Simulation summary

CuLaOSe (P4/nmm, #129), carriers: holes; hybrid DFT (HSE06); hole mass in HSE06, in the lightest direction 0.60 mₑ; hole mass in HSE06, in the heaviest direction 2.74 mₑ; assured density-of-states mass of the holes in HSE06 0.84 mₑ; complexity factor of the holes in HSE06 1.0; assured complexity factor of the holes in HSE06 1.0; least vertical distance from the holes' band to the next, near its edge, in HSE06 0.14 eV